1. TiNbAl₄ (F4̄3m), constrained to the LuNbAl₄ lattice: DFT-r2SCAN frequency of the lowest Γ-point optical mode (negative values denote imaginary frequencies) 109.0 cm-1
2. Sb₂Te₃(0001)/Si(110), fit 3: r2SCAN+rVV10 work of interfacial separation 0.926 J/m2, shortest interatomic distance across the interface 2.59 Å, interface dipole potential step ΔV -0.114 eV
3. Ca₂TiSnSi₂O₁₀ (P1̄), vacant Si site (VSi): r2SCAN with HSE06 band edges (remark: further charges may be stable) acceptor ionization energy (0/−) 2.08 eV, trap depth Ec − Et (0/−) 2.97 eV, trap level Et − Ev (−/3−) 2.61 eV, trap depth Ec − Et (−/3−) 2.44 eV, trap level Et − Ev (3−/4−) 2.85 eV, trap depth Ec − Et (3−/4−) 2.20 eV
4. Hf₀.₆₇Y₀.₃₃O₁.₂₈₉N₀.₃₆₄ glass: r2SCAN+rVV10 (remark: a learned potential made the glass) average Hf Born effective charge Z* 4.71 e, average N Born effective charge Z* -3.14 e, average O Born effective charge Z* -2.56 e, average Y Born effective charge Z* 3.94 e
5. Ga₃Al₂P₃S₃ (Pmm2): r2SCAN shifted to the HSE06 gap theoretical optical absorption onset relative to Eg 0.66 eV, photon energy at which the direct absorption coefficient reaches 10 μm⁻¹ 4.02 eV, direct contribution to the absorption coefficient at 589 nm 0.00 per μm, η_max of an ideal 0.5 μm thick solar cell (direct transitions only) 1.9 %
6. Ta₁₄NbV (Cmmm): DFT-r2SCAN Ta 5d orbital occupancy per atom 4.0, EF-referenced center of mass of the occupied Ta 5d partial DOS -1.74 eV, Nb 4d orbital occupancy per atom 4.4, EF-referenced center of mass of the occupied Nb 4d partial DOS -1.70 eV, V 3d orbital occupancy per atom 3.8, EF-referenced center of mass of the occupied V 3d partial DOS -1.41 eV
7. Mn₂ZnAs₂ (P3̄m1): BEEF-vdW (remark: in its own antiferromagnetic order) net magnetic moment μ 0.00 μB/atom
8. MgScTa (P3m1): DFT-HSE06 theoretical energy band gap 0.00 eV
9. AgInTeS (Cc), Sn at the In position (SnIn): r2SCAN+rVV10 with HSE06 band edges trap level Et − Ev (+/0) 1.02 eV, donor ionization energy (+/0) 0.13 eV, acceptor ionization energy (0/−) 1.10 eV, trap depth Ec − Et (0/−) 0.05 eV
10. FrAgF5 (C2/m), (100) surface, 8.9 Å film: DFT-PBEsol electron work function 8.46 eV
11. xenotime-type scandium phosphate: DFT-r2SCAN average partial charge on scandium by Bader partitioning 2.21 e, average partial charge on phosphorus by Bader partitioning 3.89 e, average partial charge on oxygen by Bader partitioning -1.52 e
12. KV₂AsO₈ (C2/m): DFT-r2SCAN conduction-band density-of-states effective mass 13 m₀, conduction-band effective DOS at room temperature 1.2e+21 cm⁻³, energy separation between the two lowest conduction bands 0.58 eV, effective mass of a hole (m*h) 3.1 m₀, hole DOS effective mass 4.2 m₀, 300 K effective density of valence-band states NV 2.2e+20 cm⁻³
13. La₄SiAs₂S (P2/m): r2SCAN+rVV10 interband ε2 at 3 eV 7.4, interband ε2 at 5 eV 7.4
14. Sc₄TiO₄Se₄ (C2/m): DFT-r2SCAN cell parameter a 14.87 Å, lattice constant b 3.519 Å, unit-cell parameter c 9.245 Å, ρ 4.696 g/cm3, mean NN distance 2.239 Å, conventional unit cell angle β 117.3 °
15. La8As4PS3 (R-3m): r2SCAN+rVV10 ΔHf -2.10 eV atom⁻¹
16. BiAsSe (Pnma), at T = 600 K: r2SCAN+rVV10 percentage ratio of third-order to harmonic forces under classical thermal sampling 26, four-phonon percentage of the total scattering rate of heat-carrying phonons 20, percentage of lattice thermal conductivity from wave-like tunnelling 8
17. PtAuInTe₃ (Cmcm): DFT-HSE06 theoretical band gap including spin-orbit coupling 0.00 eV
18. rhombohedral InSe(0001)/SiO₂(001) [P4₁2₁2]: r2SCAN+rVV10 shortest interatomic distance across the interface 2.07 Å, interface dipole potential step ΔV -2.00 eV
19. InZr₂S₄ (Cm): r2SCAN+rVV10 net magnetic moment μ 0.00 μB/atom
20. Ca₃Mg₂Fe(CO₃)₆ (P1̄): r2SCAN+U shifted to the HSE06 gap n (λ = 589 nm, E at 28° to b) 1.56, index of refraction at 589 nm along a principal axis tilted 13° from a 1.75, n (λ = 589 nm, E at 30° to c) 1.76
21. Ca₂Rh₃PtSb₄ (P4̄m2): DFT-r2SCAN free-carrier plasma frequency 4.26 eV, rms Fermi velocity ⟨v_F²⟩^(1/2) 5.35 ×10⁵ m/s, ρλ 15.3 ×10⁻¹⁶ Ω m², minimum plasma frequency 2.81 eV, largest principal value of ωp 4.82 eV, ρλ product along the best axis 11.7 ×10⁻¹⁶ Ω m²
22. Ni(O₂)F (C222₁): r2SCAN+U elastic constant C11 141 GPa, elastic constant C12 15.9 GPa, elastic constant C13 64.3 GPa, elastic constant C22 289 GPa, elastic constant C23 58.7 GPa, elastic constant C33 171 GPa
23. amorphous Si0.7Ti0.3O2 on GaN: r2SCAN with hybrid band edges (remark: a learned potential made the glass; this method failed a lab check: barrier for electrons) electron barrier height 1.64 eV
24. Ti₄AgZn (P4/mmm): DFT-r2SCAN N(E) within ~0.4 eV of EF 0.714 states/eV per atom